formula & space group & case & theory & remark & result & measured \\
\hline
Ca-Cu compound CaCu & Pnma & - & r²SCAN & - & volume-specific absorption cross-section σ_abs/V of a small sphere in H₂O (400–700 nm) 38 μm²/μm³; volume-specific absorption cross-section σ_abs/V of a small sphere in H₂O (700–1350 nm) 5.3 μm²/μm³ & - \\
molybdenum(110)/dinickel silicide (101) (Co2Si type) & - & - & r2SCAN+rVV10 & - & work of separation 4.65 J/m²; work of adhesion W_ad (at most 2γ_metal) 4.65 J/m²; contact angle (CA) 68 °; interfacial distance 1.88 Å & - \\
Rh2CuGe & Fm-3m & - & r²SCAN & - & DOS within ~0.2 eV of E_F 0.371 states/eV per atom; ⟨v_F⟩ 5.449 10⁵ m/s; G_Hill 78.29 GPa; isotropic Young's modulus in the Voigt–Reuss–Hill (VRH) scheme 210.5 GPa; C11 304.9 GPa; C12 185.6 GPa & - \\
K16LiCaV8Mn6H48 & Fm-3m & - & r2SCAN+rVV10 & - & cell volume per atom 12.2 Å³ per atom & - \\
manganese vanadium oxide (MnV3O8) & C2 & - & r2SCAN+U shifted to the HSE06 gap & - & n (λ = 589 nm, E at 23° to c) 2.00; index of refraction at 589 nm along a principal axis tilted 23° from a 2.02; refractive index at 589 nm for light polarized along b 2.04 & - \\
TaNiAl & Imma & - & r²SCAN & - & μ_0M_s 0.092 T; spin polarization P at the Fermi energy -11 % & - \\
Fe-Ni compound Fe4Ni5 & I4/mmm & Va_Fe[0], Fe-rich chemical potentials & r²SCAN & - & energy of formation 1.93 eV & - \\
Na3SiSe4 & P2_1/c & - & r2SCAN+rVV10 & - & E_above_hull 1 meV/atom; E_coh per atom 3.39 eV atom⁻¹; mass per unit volume 3.33 g cm⁻³ & Na3SiSe4 (monoclinic): density = 3.21 g/cm³ \\
monoclinic ZrO2 & P21/c & interstitial Ti & r2SCAN with HSE06 band edges & - & trap level E_t − E_v (+3/+4) 2.50 eV; trap depth E_c − E_t (+3/+4) 2.70 eV; trap level E_t − E_v (+2/+3) 3.10 eV; trap depth E_c − E_t (+2/+3) 2.11 eV; trap level E_t − E_v (+1/+2) 3.93 eV; trap depth E_c − E_t (+1/+2) 1.27 eV & - \\
SrVO2(SeO3)F & Pbca & F_O, growth environment most conducive to this defect, lattice site 8c (0.05, 0.02, 0.37) & r2SCAN with HSE06 band edges & - & formation energy with the Fermi level at midgap 0.09 eV & - \\
molybdenum diselenide & P-6m2 & at a pressure of 2 GPa & MACE-MPA-0+D3(BJ) (machine-learned potential) & - & cell volume per atom 20.0 Å³ per atom & - \\
SnGe4O9 & C2 & - & r²SCAN & without LO-TO splitting & highest-frequency Γ mode without LO–TO splitting 956 cm-1 & - \\